First-principles data

Ra3CoNb2O9 in P-3m1 by HSE06 => maximum absolute local magnetic moment on Co (atomic-sphere integration) 2.68 μ_B
barium cerium cobalt oxide Ba₂CeCo₂O₆ in C2/m by HSE06 => maximum absolute local magnetic moment on Co (atomic-sphere integration) 2.40 μ_B, maximum absolute local magnetic moment on O (atomic-sphere integration) 0.11 μ_B